Formula & Symmetry & Functional & Remark & Result \\
\hline
NbV$_{2}$O$_{6}$ & P1 & r2SCAN+U and HSE06 & signs depend on the cell's orientation & piezoelectric polarisation per unit strain, e$_{11}$ -2.67 C/m2; piezoelectric polarisation per unit strain, e$_{12}$ -0.70 C/m2; piezoelectric polarisation per unit strain, e$_{13}$ -0.54 C/m2; piezoelectric polarisation per unit strain, e$_{14}$ -0.32 C/m2; piezoelectric polarisation per unit strain, e$_{15}$ -0.39 C/m2; piezoelectric polarisation per unit strain, e$_{16}$ -0.16 C/m2 \\
Cu$_{2}$SiTe$_{3}$ & Cc & r2SCAN+rVV10 and r2SCAN & signs depend on the cell's orientation & piezoelectric polarisation per unit strain, e$_{11}$ -0.02 C/m2; piezoelectric polarisation per unit strain, e$_{12}$ 0.08 C/m2; piezoelectric polarisation per unit strain, e$_{13}$ -0.02 C/m2; piezoelectric polarisation per unit strain, e$_{15}$ -0.04 C/m2; piezoelectric polarisation per unit strain, e$_{24}$ -0.03 C/m2; piezoelectric polarisation per unit strain, e$_{26}$ 0.08 C/m2 \\